First-principles data

We ran HSE06 on Sc₃BiN [R-3m] and found that its volume of the unit cell (hexagonal axes) is 269.2 Å³ and its number of formula units Z is 3.

We ran SevenNet-0 (machine-learned potential) on Sr₄Hf₃NbO₁₂ [P-1] and found that its volume of the unit cell is 277.0 Å³ and its number of formula units Z is 1.

We ran r2SCAN on AgScInAl [Pmmm] and found that its volume of the unit cell (Z = 1) is 77.41 Å³.

When ordered CdTe₀.₅Se₀.₅ [P6₃mc] is calculated with r2SCAN, the volume of the unit cell is 256.1 Å³, the number of atoms in the cell is 8 and the volume per atom is 32.02 Å³.

We ran r2SCAN on RbZnAuTe₂ [Cmme] and found that its volume of the unit cell is 673.3 Å³, its number of atoms in the cell is 20 and its volume per atom is 33.67 Å³.

When Fe₂Co₄PdPt₅ [Cm] is calculated with SevenNet-l3i5 (machine-learned potential), the volume of the unit cell (24 atoms) is 323.1 Å³.

We ran r2SCAN on CaAlGe₃ [P-3m1] and found that its volume of the unit cell is 898.8 Å³, its number of formula units Z is 8 and its volume per atom is 22.47 Å³.

We ran PBEsol on InAl₄AsSb₄ [R3m] and found that its volume of the unit cell (hexagonal axes) is 866.5 Å³, its number of formula units Z is 3 and its volume per atom is 28.88 Å³.